Simulation summary

r²SCAN run on BaHg2O2Cl2 (P4/mbm) finished: ∂Eg/∂p = -2.7 meV/GPa, computed volumetric deformation potential of the energy gap = 0.13 eV, computed volume deformation potential of the minimum direct band gap = -0.24 eV, bulk modulus (K) = 48.8 GPa